Na2Tl7 (P-31m); r²SCAN; orbital-resolved DOS at EF for Tl 6s (eV⁻¹ per Tl atom): 0.070; orbital-resolved DOS at EF for Tl 6p (eV⁻¹ per Tl atom): 0.39
Zr₆CoCu (I4/mmm, No. 139); r²SCAN; orbital-resolved DOS at EF for Zr 4d (eV⁻¹ per Zr atom): 0.67; orbital-resolved DOS at EF for Co 3d (eV⁻¹ per Co atom): 0.29; orbital-resolved DOS at EF for Cu 3d (eV⁻¹ per Cu atom): 0.089
BaMg₂Pb₂ (P4/nmm, No. 129); r²SCAN; orbital-resolved DOS at EF for Ba 5d (eV⁻¹ per Ba atom): 0.17; orbital-resolved DOS at EF for Pb 6s (eV⁻¹ per Pb atom): 0.034; orbital-resolved DOS at EF for Pb 6p (eV⁻¹ per Pb atom): 0.44
MoGa₅ (P6₃22, No. 182); r²SCAN; orbital-resolved DOS at EF for Mo 4d (eV⁻¹ per Mo atom): 0.42; orbital-resolved DOS at EF for Ga 4s (eV⁻¹ per Ga atom): 0.018; orbital-resolved DOS at EF for Ga 4p (eV⁻¹ per Ga atom): 0.058
Y₂Pd₅Cu (Pbam, No. 55); r²SCAN; orbital-resolved DOS at EF for Y 4d (eV⁻¹ per Y atom): 0.24; orbital-resolved DOS at EF for Pd 4d (eV⁻¹ per Pd atom): 0.036; orbital-resolved DOS at EF for Cu 3d (eV⁻¹ per Cu atom): 0.017
NbWFe₄ (F4̄3m, No. 216); r²SCAN; orbital-resolved DOS at EF for Nb 4d (eV⁻¹ per Nb atom): 0.68; orbital-resolved DOS at EF for W 5d (eV⁻¹ per W atom): 0.61; orbital-resolved DOS at EF for Fe 3d (eV⁻¹ per Fe atom): 0.49
Au₈Al₃ (R3̄c, No. 167); r²SCAN; orbital-resolved DOS at EF for Au 5d (eV⁻¹ per Au atom): 0.052; orbital-resolved DOS at EF for Al 3p (eV⁻¹ per Al atom): 0.21
CaCuSi₂ (P2₁/m, No. 11); r²SCAN; orbital-resolved DOS at EF for Ca 3d (eV⁻¹ per Ca atom): 0.19; orbital-resolved DOS at EF for Cu 3d (eV⁻¹ per Cu atom): 0.066; orbital-resolved DOS at EF for Si 3p (eV⁻¹ per Si atom): 0.20
La₄Ag₂ZnAl (R3̄m, No. 166); r²SCAN; orbital-resolved DOS at EF for La 5d (eV⁻¹ per La atom): 1.33; orbital-resolved DOS at EF for La 4f (eV⁻¹ per La atom): 0.11; orbital-resolved DOS at EF for Ag 4d (eV⁻¹ per Ag atom): 0.11; orbital-resolved DOS at EF for Zn 3d (eV⁻¹ per Zn atom): 0.015; orbital-resolved DOS at EF for Al 3p (eV⁻¹ per Al atom): 0.52
Mg₁₃Rh (C2/m, No. 12); r²SCAN; orbital-resolved DOS at EF for Rh 4d (eV⁻¹ per Rh atom): 0.29
Sr2Ag3Au (Fmmm); r²SCAN; orbital-resolved DOS at EF for Sr 4d (eV⁻¹ per Sr atom): 0.39; orbital-resolved DOS at EF for Ag 4d (eV⁻¹ per Ag atom): 0.025; orbital-resolved DOS at EF for Au 5d (eV⁻¹ per Au atom): 0.037
La₂MgAg₄Ga₃ (P4̄m2, No. 115); r²SCAN; orbital-resolved DOS at EF for La 5d (eV⁻¹ per La atom): 1.31; orbital-resolved DOS at EF for La 4f (eV⁻¹ per La atom): 0.11; orbital-resolved DOS at EF for Ag 4d (eV⁻¹ per Ag atom): 0.087; orbital-resolved DOS at EF for Ga 4s (eV⁻¹ per Ga atom): 0.032; orbital-resolved DOS at EF for Ga 4p (eV⁻¹ per Ga atom): 0.85
CaPd5Bi2 (I4/mmm); r²SCAN; orbital-resolved DOS at EF for Ca 3d (eV⁻¹ per Ca atom): 0.22; orbital-resolved DOS at EF for Pd 4d (eV⁻¹ per Pd atom): 0.30; orbital-resolved DOS at EF for Bi 6s (eV⁻¹ per Bi atom): 0.043; orbital-resolved DOS at EF for Bi 6p (eV⁻¹ per Bi atom): 0.50
YNi2Sn2 (C2/m); r²SCAN; orbital-resolved DOS at EF for Y 4d (eV⁻¹ per Y atom): 0.73; orbital-resolved DOS at EF for Ni 3d (eV⁻¹ per Ni atom): 0.67; orbital-resolved DOS at EF for Sn 5s (eV⁻¹ per Sn atom): 0.045; orbital-resolved DOS at EF for Sn 5p (eV⁻¹ per Sn atom): 0.41
ScTiCu₄ZnAl (P4/mmm, No. 123); r²SCAN; orbital-resolved DOS at EF for Sc 3d (eV⁻¹ per Sc atom): 0.83; orbital-resolved DOS at EF for Ti 3d (eV⁻¹ per Ti atom): 0.80; orbital-resolved DOS at EF for Cu 3d (eV⁻¹ per Cu atom): 0.087; orbital-resolved DOS at EF for Zn 3d (eV⁻¹ per Zn atom): 0.015; orbital-resolved DOS at EF for Al 3p (eV⁻¹ per Al atom): 0.20
YIn₂Sn (I4̄m2, No. 119); r²SCAN; orbital-resolved DOS at EF for Y 4d (eV⁻¹ per Y atom): 0.75; orbital-resolved DOS at EF for In 5s (eV⁻¹ per In atom): 0.056; orbital-resolved DOS at EF for In 5p (eV⁻¹ per In atom): 0.21; orbital-resolved DOS at EF for Sn 5s (eV⁻¹ per Sn atom): 0.046; orbital-resolved DOS at EF for Sn 5p (eV⁻¹ per Sn atom): 0.33
YCuSn (P6₃mc, No. 186); r²SCAN; orbital-resolved DOS at EF for Y 4d (eV⁻¹ per Y atom): 0.22; orbital-resolved DOS at EF for Cu 3d (eV⁻¹ per Cu atom): 0.036; orbital-resolved DOS at EF for Sn 5s (eV⁻¹ per Sn atom): 0.002; orbital-resolved DOS at EF for Sn 5p (eV⁻¹ per Sn atom): 0.068
CaPd₃As (Imma, No. 74); r²SCAN; orbital-resolved DOS at EF for Ca 3d (eV⁻¹ per Ca atom): 0.14; orbital-resolved DOS at EF for Pd 4d (eV⁻¹ per Pd atom): 0.19; orbital-resolved DOS at EF for As 4s (eV⁻¹ per As atom): 0.036; orbital-resolved DOS at EF for As 4p (eV⁻¹ per As atom): 0.37
CoIn₃ (Pnma, No. 62); r²SCAN; orbital-resolved DOS at EF for Co 3d (eV⁻¹ per Co atom): 0.78; orbital-resolved DOS at EF for In 5s (eV⁻¹ per In atom): 0.050; orbital-resolved DOS at EF for In 5p (eV⁻¹ per In atom): 0.22
Ca2Pd3Au4 (Fmmm); r²SCAN; orbital-resolved DOS at EF for Ca 3d (eV⁻¹ per Ca atom): 0.16; orbital-resolved DOS at EF for Pd 4d (eV⁻¹ per Pd atom): 0.33; orbital-resolved DOS at EF for Au 5d (eV⁻¹ per Au atom): 0.054
HfFe₂Al₅ (I4/mmm, No. 139); r²SCAN; orbital-resolved DOS at EF for Hf 5d (eV⁻¹ per Hf atom): 0.56; orbital-resolved DOS at EF for Fe 3d (eV⁻¹ per Fe atom): 1.11; orbital-resolved DOS at EF for Al 3p (eV⁻¹ per Al atom): 0.14
V₃MoFe₂ (Cmmm, No. 65); r²SCAN; orbital-resolved DOS at EF for V 3d (eV⁻¹ per V atom): 0.83; orbital-resolved DOS at EF for Mo 4d (eV⁻¹ per Mo atom): 0.24; orbital-resolved DOS at EF for Fe 3d (eV⁻¹ per Fe atom): 0.41
Li₄EuN₂ (I4₁/amd, No. 141); r²SCAN; orbital-resolved DOS at EF for Eu 5d (eV⁻¹ per Eu atom): 0.012; orbital-resolved DOS at EF for Eu 4f (eV⁻¹ per Eu atom): 0.71; orbital-resolved DOS at EF for N 2p (eV⁻¹ per N atom): 0.009
CrFe₄Al₃ (P4/mmm, No. 123); r²SCAN; orbital-resolved DOS at EF for Cr 3d (eV⁻¹ per Cr atom): 0.82; orbital-resolved DOS at EF for Fe 3d (eV⁻¹ per Fe atom): 0.82; orbital-resolved DOS at EF for Al 3p (eV⁻¹ per Al atom): 0.14
Mn3C2 (Pnma); r²SCAN; orbital-resolved DOS at EF for Mn 3d (eV⁻¹ per Mn atom): 0.61; orbital-resolved DOS at EF for C 2p (eV⁻¹ per C atom): 0.18
YAu₃Ga₂ (C2/m, No. 12); r²SCAN; orbital-resolved DOS at EF for Y 4d (eV⁻¹ per Y atom): 0.63; orbital-resolved DOS at EF for Au 5d (eV⁻¹ per Au atom): 0.091; orbital-resolved DOS at EF for Ga 4s (eV⁻¹ per Ga atom): 0.042; orbital-resolved DOS at EF for Ga 4p (eV⁻¹ per Ga atom): 0.40
La6AgTe8 (R-3); r²SCAN+rVV10; orbital-resolved DOS at EF for Ag 4d (eV⁻¹ per Ag atom): 0.010; orbital-resolved DOS at EF for La 5d (eV⁻¹ per La atom): 0.85; orbital-resolved DOS at EF for La 4f (eV⁻¹ per La atom): 0.11; orbital-resolved DOS at EF for Te 5s (eV⁻¹ per Te atom): 0.006; orbital-resolved DOS at EF for Te 5p (eV⁻¹ per Te atom): 0.048
Y₄Rh₃Bi₈ (P4̄m2, No. 115); r²SCAN+rVV10; orbital-resolved DOS at EF for Y 4d (eV⁻¹ per Y atom): 0.57; orbital-resolved DOS at EF for Rh 4d (eV⁻¹ per Rh atom): 0.86; orbital-resolved DOS at EF for Bi 6s (eV⁻¹ per Bi atom): 0.028; orbital-resolved DOS at EF for Bi 6p (eV⁻¹ per Bi atom): 0.46
1T-VSe2 (P-3m1); r²SCAN+rVV10; orbital-resolved DOS at EF for V 3d (eV⁻¹ per V atom): 1.10; orbital-resolved DOS at EF for Se 4p (eV⁻¹ per Se atom): 0.12
Mg4RhPd (P4/mmm); r²SCAN; orbital-resolved DOS at EF for Rh 4d (eV⁻¹ per Rh atom): 0.28; orbital-resolved DOS at EF for Pd 4d (eV⁻¹ per Pd atom): 0.16
NbMnAs₂ (Pnma, No. 62); r²SCAN; orbital-resolved DOS at EF for Nb 4d (eV⁻¹ per Nb atom): 0.39; orbital-resolved DOS at EF for Mn 3d (eV⁻¹ per Mn atom): 0.38; orbital-resolved DOS at EF for As 4s (eV⁻¹ per As atom): 0.012; orbital-resolved DOS at EF for As 4p (eV⁻¹ per As atom): 0.087
LaTa₄N₆ (Cmcm, No. 63); r²SCAN; orbital-resolved DOS at EF for La 5d (eV⁻¹ per La atom): 0.038; orbital-resolved DOS at EF for La 4f (eV⁻¹ per La atom): 0.027; orbital-resolved DOS at EF for Ta 5d (eV⁻¹ per Ta atom): 0.39; orbital-resolved DOS at EF for N 2p (eV⁻¹ per N atom): 0.058